DFT results

Mg–O in AlN | VASP (PBE+U) | level above the valence edge: 0.1350 eV | log10 of the hole capture coefficient: -8.14 cm³/s | luminescence energy: 4.90 eV
10-nm-thick Ga17In19N36 containing Li–O pairs | VASP (PBE+U) | level above the valence edge: 0.6689 eV | barrier to electron capture: 0.0455 eV | log10 of the SRH lifetime: -9.22 s | log10 of the internal quantum efficiency at 10 A/cm²: -2.24 %
Sr in 5 nm of Ga20In16N36 | VASP (HSE06 on PBE+U geometries) | level above the valence edge: 0.7863 eV | barrier to electron capture: 0.156 eV | log10 of the SRH lifetime: -7.98 s | internal quantum efficiency at 1000 A/cm²: 35.4 %
C in a 800 nm thick Ga18In18N36 layer doped to 4 × 10¹⁶ cm⁻³ | VASP (PBE+U) | level above the valence edge: 0.7935 eV | log10 of the dark current: -14.5 A/cm²
Ca–S in Ga32In4N36 | VASP (PBE+U) | level above the valence edge: 0.4387 eV | barrier to hole capture: 0.00125 eV | log10 of the hole capture coefficient: -6.85 cm³/s | luminescence energy: 1.95 eV
Al18Ga18N36:Ca | VASP (PBE+U) | level above the valence edge: 1.005 eV | log10 of the hole capture coefficient: -6.78 cm³/s | DLTS peak temperature: 457 K | radiative electron capture coefficient: 0.190 10⁻¹³ cm³/s
Al6Ga30N36:C | HSE06 with charge correction, and PBE+U band edges corrected to HSE06 | level above the valence edge: 1.080 eV
(Be, P) pair in the Al8Ga27In1N36 host | HSE06 with charge correction, and PBE+U band edges corrected to HSE06 | level above the valence edge: 1.260 eV | luminescence energy: 1.86 eV
Hg in a 400 nm thick Ga17In19N36 layer doped to 5 × 10¹⁶ cm⁻³ | VASP (PBE+U) | level above the valence edge: 0.7093 eV | open-circuit voltage: 1.10 V
Sb–Mg in Al6Ga30N36 | VASP (HSE06 on PBE+U geometries) | level above the valence edge: 2.101 eV | DLTS peak temperature: 1770 K | luminescence energy: 1.17 eV | radiative electron capture coefficient: 0.223 10⁻¹³ cm³/s
Ba in Al8Ga28N36 | VASP (PBE+U) | level above the valence edge: 1.348 eV | DLTS peak temperature: 677 K | luminescence energy: 1.90 eV | radiative electron capture coefficient: 0.115 10⁻¹³ cm³/s
GaN:As | VASP (PBE) | level above the valence edge: 0.1627 eV | barrier to hole capture: 0.00124 eV | luminescence energy: 2.94 eV | radiative electron capture coefficient: 9.68 10⁻¹³ cm³/s